Simulation summary

1. MoCr4 (I4/m): r²SCAN energy above hull (E$_{hull}$) 97 meV atom⁻¹, cohesion energy 3.82 eV/atom, DOS(E$_{F}$) 0.22 per eV per atom, bare linear specific-heat coefficient γ$_{b}$ 2.60 mJ/(mol K²), mass per unit volume 7.49 g/cm^3
2. Fe2Pd5Pt5 (C2/m): r²SCAN energy above hull (E$_{hull}$) 6 meV atom⁻¹, cohesion energy 5.04 eV/atom, DOS(E$_{F}$) 0.70 per eV per atom, bare linear specific-heat coefficient γ$_{b}$ 19.8 mJ/(mol K²), mass per unit volume 15.22 g/cm^3, formation energy E$_{f}$ calculated with spin–orbit coupling (SOC) -0.182 eV/atom
3. Na2IrBr6 (P-31m): r²SCAN+rVV10 energy above hull (E$_{hull}$) 50 meV atom⁻¹, cohesion energy 3.00 eV/atom, DOS(E$_{F}$) 0.45 per eV per atom, bare linear specific-heat coefficient γ$_{b}$ 9.63 mJ/(mol K²), mass per unit volume 4.63 g/cm^3, formation energy E$_{f}$ calculated with spin–orbit coupling (SOC) -0.931 eV/atom
4. tetragonal Mg$_{2}$ZnIn (P4/mmm): r²SCAN energy above hull (E$_{hull}$) 55 meV atom⁻¹, cohesion energy 1.91 eV/atom, DOS(E$_{F}$) 0.34 per eV per atom, bare linear specific-heat coefficient γ$_{b}$ 3.24 mJ/(mol K²), mass per unit volume 4.72 g/cm^3
5. tetragonal PuMo$_{2}$Si$_{2}$C (P4/mmm): r²SCAN energy above hull (E$_{hull}$) 0.0 meV atom⁻¹, cohesion energy 5.70 eV/atom, DOS(E$_{F}$) 0.33 per eV per atom, bare linear specific-heat coefficient γ$_{b}$ 4.62 mJ/(mol K²), mass per unit volume 8.93 g/cm^3, formation energy E$_{f}$ calculated with spin–orbit coupling (SOC) -0.451 eV/atom
6. monoclinic U$_{2}$VSe$_{6}$ (C2/m): r²SCAN+rVV10 energy above hull (E$_{hull}$) 91 meV atom⁻¹, cohesion energy 4.91 eV/atom, DOS(E$_{F}$) 0.18 per eV per atom, bare linear specific-heat coefficient γ$_{b}$ 3.96 mJ/(mol K²), mass per unit volume 6.66 g/cm^3, formation energy E$_{f}$ calculated with spin–orbit coupling (SOC) -1.243 eV/atom
7. trigonal Rb$_{3}$Ag$_{2}$CaCl$_{9}$ (P$\bar{3}$m1): r²SCAN+rVV10 energy above hull (E$_{hull}$) 49 meV atom⁻¹, cohesion energy 3.27 eV/atom, DOS(E$_{F}$) 0.30 per eV per atom, bare linear specific-heat coefficient γ$_{b}$ 10.6 mJ/(mol K²), mass per unit volume 3.37 g/cm^3
8. hexagonal SrPd$_{6}$Bi$_{4}$ (P$\bar{6}$m2): r²SCAN energy above hull (E$_{hull}$) 74 meV atom⁻¹, cohesion energy 3.59 eV/atom, DOS(E$_{F}$) 0.44 per eV per atom, bare linear specific-heat coefficient γ$_{b}$ 11.6 mJ/(mol K²), mass per unit volume 10.87 g/cm^3, formation energy E$_{f}$ calculated with spin–orbit coupling (SOC) -0.308 eV/atom